AlAuV [P6₃/mmc, hexagonal]; SevenNet-l3i5 (machine-learned potential) (remark: not the ground state; without LO-TO splitting); highest-frequency Γ mode without LO–TO splitting: 301 cm⁻¹
Gd₂GeO₅ [Pnma, orthorhombic], 300 K; DFT (r2SCAN); intragrain lattice thermal conductivity along a for a grain size of 100 nm: 2.8 W m-1 K-1; b-axis lattice thermal conductivity of a single 100 nm grain: 5.3 W m-1 K-1; intragranular κ_lat along the c axis (grain size 100 nm): 2.5 W m-1 K-1
Au₅BO₄ [P2/c, monoclinic], non-spin-polarized; DFT (r2SCAN); formation enthalpy: -0.64 eV/atom
SnPt₄Y₂Si₃ [P4̄m2, tetragonal]; DFT (r2SCAN); reflection dip wavelength λ_dip: 700 nm; R_min at the reflectivity dip: 45 %
GaHf₄MgC₂ [P6̄m2, hexagonal]; DFT (r2SCAN); hyperbolic window width: 0.00 eV; interband ε2 averaged over 800–2500 nm: 25
SnCSi [Imm2, orthorhombic]; DFT-LDA; volume per atom: 16.3 Å3/atom
Y2HgO4 [C2/m]; r2SCANh (remark: without LO-TO splitting); highest-frequency Γ mode without LO–TO splitting: 688 cm⁻¹
ordered Hf₀.₇₅Ti₀.₂₅N [I4/mmm, tetragonal]; DFT (PBEsol); K0: 284 GPa